First-principles data

crystal & symmetry & functional & result \\
\hline
CuMn4Hf5 & No. 123 & N12 & unit-cell volume 154.9 Å³; number of atoms in the cell 10 \\
lead ferrotantalate & No. 146 & r2SCAN & cell volume (hexagonal axes) 390.3 Å³; number of atoms in the cell 30 \\
In3AlSbP2As & Ima2 & CHGNet 0.3.0 (machine-learned potential) & unit cell volume 875.8 Å³; number of formula units Z 4 \\
Ga2In8Cd4CuAg5Li4S24 & No. 81 & r2SCAN & unit cell volume 1123 Å³; number of atoms in the cell 48 \\
L21 SnZrNi2 & - & r2SCAN+rVV10 & cell volume 243.4 Å³; number of atoms in the cell 16 \\
Ba2Cu2S3 & C2/m & HSE06 & unit cell volume 366.4 Å³; number of formula units Z 2 \\
Ni2GeSi & Pmc21 & LDA & conventional cell volume 97.53 Å³; number of formula units Z 2; volume per atom 12.19 Å³ \\
InZn3Au4 & No. 51 & r2SCAN & unit cell volume 267.8 Å³; number of atoms in the cell 16 \\
anti-CdI2-type ditantalum carbide & - & SCAN & cell volume (3 atoms) 40.74 Å³ \\
Sc7Y8SbO24 & No. 2 & r2SCAN0 & volume of the unit cell (Z = 1) 494.8 Å³ \\
SrLaZn2Si2 & C2/m & PET-OMat-S (machine-learned potential) & unit cell volume (Z = 2) 281.4 Å³ \\
Sc2TeS & No. 194 & LAK & conventional cell volume 174.4 Å³; number of formula units Z 2 \\